First-principles data

[r2SCAN] tetragonal intermetallic BaAlSn₃ (I4mm): conventional cell volume = 297.3 Å³, number of atoms in the cell = 10
[SevenNet-l3i5 (machine-learned potential)] rhombohedral magnesium zinc oxide (Mg₃Zn₂O₅) (R3̄m): conventional cell volume (hexagonal axes) = 295.9 Å³, number of formula units Z = 3, volume per atom = 9.865 Å³
[PET-OMat-S (machine-learned potential)] MnAlSi (Pnma): conventional cell volume = 145.7 Å³, number of formula units Z = 4
[r2SCAN] Ti5Ge3O (P63/mcm): conventional cell volume (18 atoms) = 254.6 Å³
[PBEsol] ZnCd5Te6 (R3): conventional cell volume (hexagonal axes) = 1189 Å³, number of atoms in the cell = 36
[PBEsol] orthorhombic strontium nickel fluoride (Sr₂NiF₆) (Cmce): conventional cell volume (Z = 4) = 528.1 Å³
[r2SCAN+D4] monoclinic SbAs₃Se₄F₆ (P2₁/m): conventional cell volume = 614.6 Å³, number of formula units Z = 2, volume per atom = 21.95 Å³
[r2SCAN] hexagonal intermetallic ScAl₂ (P6/mmm): conventional cell volume = 54.60 Å³, number of atoms in the cell = 3